| compound | symmetry | case | theory | remark | result |
|---|---|---|---|---|---|
| KCO2N5 | P21/c | - | DFT (r2SCAN) | - | mean Bader charge (K) 0.90 e; mean Bader charge (C) 1.42 e; mean Bader charge (O) -0.50 e; mean Bader charge (N) -0.27 e |
| Hf2RhIr | Pmmn | - | DFT (r2SCAN) | - | unscreened plasma energy of free electrons 4.75 eV; least unscreened plasma energy over polarisations 3.98 eV; lowest plasmon 13.65 eV; plasmonic quality −ε1/ε2 at 633 nm 0.12; sunlight absorbed by an opaque piece 42 %; daylight through a 10 nm film 32 % |
| GdBi2O4I | P4/mmm | - | DFT (r2SCAN) | - | vibrational free energy (50 K) 44 meV/atom; vibrational free energy (100 K) 40 meV/atom; vibrational free energy (200 K) 23 meV/atom; vibrational free energy (298 K) -4 meV/atom; vibrational free energy (600 K) -125 meV/atom; vibrational free energy (1000 K) -343 meV/atom |
| ZnSnF6 | R-3 | interstitial H | r2SCAN with HSE06 band edges | - | unpaired electrons (charge +1) 0.00; unpaired electrons (charge 0) 1; unpaired electrons (charge -1) 0.00 |
| BaMgMo2O8 | P-3m1 | - | DFT (r2SCAN) | - | strongest infrared line 860 cm-1; strongest infrared line's intensity 4046 km/mol; total infrared intensity 7285 km/mol; highest polar longitudinal frequency 964 cm-1 |
| Ba2Zr6BCl17 | I4/m | V_Cl⁰ center | r2SCAN+rVV10 | - | change of the net moment by a vacancy 0.96 μB |
| CaMgAg2 | R-3m | - | DFT (r2SCAN) | metallic, and in good metals electrons carry most of the heat | bulk over shear modulus 1.91; longitudinal sound speed 3.32 km/s; transverse sound speed 1.84 km/s; mean sound speed 2.05 km/s; Debye temperature 215 K; minimum lattice thermal conductivity 0.48 W/(m K) |
| In2Se | P-3m1 | - | Boltzmann equation in r2SCAN+rVV10 | - | mean width of the phonons, as a share of their frequency, at 300 K by the Boltzmann equation in r2SCAN 6.00 % |
| La2Rh4GaAs3 | P-4m2 | - | DFT (r2SCAN) | - | electrons per atom (filled shells, Ga 4s) 1.2; band centre from the Fermi level (filled shells, Ga 4s) -6.92 eV; electrons per atom (filled shells, Ga 4p) 1.9; band centre from the Fermi level (filled shells, Ga 4p) -3.22 eV; electrons per atom (filled shells, As 4s) 1.5; band centre from the Fermi level (filled shells, As 4s) -11.99 eV |
| Pb2Zn3CdO6 | C2 | - | r2SCAN+D3(BJ) | doubtful | hole mass (harmonic mean over directions) 0.939 m_e |
| La2IrPdAu | P4/nmm | - | DFT (r2SCAN) | - | plasma frequency 3.78 eV; rms Fermi velocity 6.22 ×10⁵ m/s; resistivity times mean free path 22.1 ×10⁻¹⁶ Ω m²; lowest plasma frequency 2.45 eV; highest plasma frequency 4.29 eV; resistivity times mean free path along best axis 17.4 ×10⁻¹⁶ Ω m² |
| Mg2AuIn | P4/mmm | - | DFT (r2SCAN) | - | nearest neighbours (Mg–Au) 2.81 Å; nearest neighbours (Mg–In) 3.16 Å |
| YMg14Ni | Amm2 | - | DFT (r2SCAN) | - | states at the Fermi level 0.43 per eV per atom |
| Na5Au10Ga16 | P63/m | - | r2SCAN, with independent particles | - | film's extinction coefficient k at 193 nm 1.69; film's refractive index n at 193 nm 0.96 |
| TiVMn2 | P4/mmm | - | DFT (r2SCAN) | - | plasma frequency 4.66 eV; rms Fermi velocity 4.14 ×10⁵ m/s; resistivity times mean free path 10.3 ×10⁻¹⁶ Ω m²; lowest plasma frequency 4.54 eV; highest plasma frequency 4.72 eV; resistivity times mean free path along best axis 10.0 ×10⁻¹⁶ Ω m² |
| Ta6Nb5Au | Immm | - | DFT (r2SCAN) | - | resistivity times mean free path along worst axis 12.7 ×10⁻¹⁶ Ω m² |
| Rb2Pt3S4 | Fmmm | P on S's site | r2SCAN+rVV10 with HSE06 band edges | - | zero phonon line (electron capture at charge 0) 1.45 eV; relaxation energy (electron capture at charge 0) 0.32 eV; mean phonon energy (electron capture at charge 0) 15 meV; lower bound on the Huang Rhys factor (electron capture at charge 0) 21.1; classical barrier to nonradiative capture (electron capture at charge 0) 0.99 eV; emission peak if radiative (electron capture at charge 0) 1.13 eV |
| RaNb2F11 | Ibam | - | DFT (r2SCAN) | - | plasma frequency 0.37 eV; rms Fermi velocity 1.18 ×10⁵ m/s; resistivity times mean free path 437 ×10⁻¹⁶ Ω m²; lowest plasma frequency 0.05 eV; highest plasma frequency 0.59 eV; resistivity times mean free path along best axis 186 ×10⁻¹⁶ Ω m² |
| Li6AsP | P-6m2 | - | PET-OMat-S+D3(BJ) (machine-learned potential) | - | elastic constant C44 26.53 GPa; Poisson's ratio (Hill average) 0.144; longitudinal speed of sound in a polycrystal 6.608 km/s; transverse speed of sound in a polycrystal 4.261 km/s; elastic Debye temperature 576.4 K |
| monoclinic FeNbO4 | P2/c | - | r2SCAN+U shifted to the HSE06 gap | - | refractive index at long wavelengths 2.34; electronic permittivity 5.47; refractive index at 589 nm 2.44; birefringence at long wavelengths 0.137; birefringence at 589 nm 0.168; Abbe number 17 |
| CuInTeO6 | P42nm | - | DFT (r2SCAN) | - | shear modulus 82.1 GPa; Young's modulus 214 GPa; Poisson ratio 0.30; density 6.54 g/cm³; hydrostatic bulk modulus 178 GPa; universal anisotropy index 1.5 |
| ZrRhAs | F-43m | - | DFT-PBEsol | - | energy of formation -1.0 eV per atom |
| orthorhombic NaBF4 | - | - | DFT (r2SCAN) | - | rms displacement at 298 K (F, a) 0.168 Å; rms displacement at 298 K (F, b) 0.148 Å; rms displacement at 298 K (F, c) 0.166 Å |
| Na2PtI6 | R-3 | - | r2SCAN+D3(BJ) | - | volume 35 Å³ per atom |